Simulation summary

crystal; space group; system; theory; calculated smallest valence-to-conduction band gap at the same k-point [eV]
Pb7Se3Te4; R-3m; R-3m-type order, 14% pairs of dissimilar atoms; HSE06; 0.856